Simulation summary

* monoclinic Ba₃AlN₃ in P2₁/c, no. 14: HSE06 hybrid DFT magnetic moment 0.00 μB/atom
* Gd4Bi2O9 in I4/m: r2SCAN meta-GGA (remark: the magnetic order is undecided) magnetic moment 0.00 μB/atom
* monoclinic Ru₂Ag₃As₅ in Pm, no. 6: r²SCAN+rVV10 magnetic moment 0.00 μB/atom
* trigonal Mg₂Ga₂Se₂S₃ in P3̄m1, no. 164: r2SCAN meta-GGA magnetic moment 0.00 μB/atom
* CaCuMg30O32 in P4/mmm: r2SCAN meta-GGA magnetic moment 0.00 μB/atom
* BaIn2Ge2As2 in R3m: r²SCAN+rVV10 magnetic moment 0.00 μB/atom
* hexagonal PuRh₃B₂ in P6/mmm, no. 191: r2SCAN meta-GGA magnetic moment 0.00 μB/atom
* orthorhombic LaRu₂SiC in Cmcm, no. 63: r2SCAN meta-GGA magnetic moment 0.00 μB/atom
* GdAgGe in P-62m: rVV10 magnetic moment 2.34 μB/atom
* orthorhombic AgUS₃ in Pnma, no. 62: r2SCAN meta-GGA magnetic moment 0.00 μB/atom
* hexagonal Ni₂Mo₃O₈ in P6₃mc, no. 186: optB86b-vdW magnetic moment 0.31 μB/atom
* thiospinel MnSc₂S₄: r2SCAN meta-GGA magnetic moment 0.00 μB/atom
* trigonal CePuPBr₂ in P3m1, no. 156: r²SCAN+rVV10 magnetic moment 0.91 μB/atom
* Rb12Th6Se19 in Cm: r²SCAN+rVV10 magnetic moment 0.00 μB/atom
* CoIrZnAl in F-43m: r2SCAN meta-GGA magnetic moment 0.00 μB/atom
* CaMn2Si2C in P4/mmm: r2SCAN meta-GGA magnetic moment 0.00 μB/atom
* CdCl2-type NiI₂ in R3̄m, no. 166: PBE+D3 (remark: in its own antiferromagnetic order) magnetic moment 0.00 μB/atom
* rhombohedral TiMn₂ in R3̄m, no. 166: r2SCAN meta-GGA magnetic moment 0.61 μB/atom
* VBr3 in C2/m, spins alternating (100) planes: DFT-LDA magnetic moment 0.00 μB/atom
* Co2Si(P2O7)2 in C2/c: r²SCAN+U magnetic moment 0.00 μB/atom
* orthorhombic Ni₅Cu₂ in Immm, no. 71: HSEsol magnetic moment 0.59 μB/atom
* rhombohedral YAu₃O₆ in R3̄m, no. 166: r2SCAN meta-GGA magnetic moment 0.00 μB/atom
* tetragonal ordered MgSe₀.₅S₀.₅ in P4̄m2, no. 115: HSEsol magnetic moment 0.00 μB/atom
* orthorhombic YCrSe₃ in Pnma, no. 62: r2SCAN meta-GGA magnetic moment 0.00 μB/atom